DFT results

rhombohedral BeHg3TeS3 (R3m), -0.8% uniaxial deformation along [1-100] | HSE06 hybrid DFT | computed min. direct gap 1.258 eV | E(ε) − E(0) 0.258 meV per atom | tension-positive uniaxial stress -0.417 GPa
trigonal EuIr2P2 (P3_221), temp. 300 K | r2SCAN meta-GGA | heat-carrier mean free path (median) 54 nm | median velocity of the phonons responsible for heat conduction 2.1 km/s | median phonon lifetime (heat-carrying modes) 27 ps